Formula & Symmetry & Functional & Result \\
\hline
BaN$_6$ & P2$_1$/m & DFT (PBEsol) & volume of the conventional unit cell 221.3 Å³; number of atoms in the cell 14; volume per atom 15.81 Å³ \\
CdNa$_4$N$_2$ & R-3m & PET-OMAD-S (machine-learned potential) & volume of the unit cell (hexagonal axes) 363.7 Å³; number of atoms in the cell 21 \\
Pt$_5$MgSc$_4$ & P4/mmm & DFT (r2SCAN) & cell volume V 173.0 Å³; number of formula units Z 1 \\
NbHf$_3$O$_8$ & P-4m2 & DFT (PBEsol) & cell volume V (Z = 1) 128.0 Å³; volume per atom 10.67 Å³ \\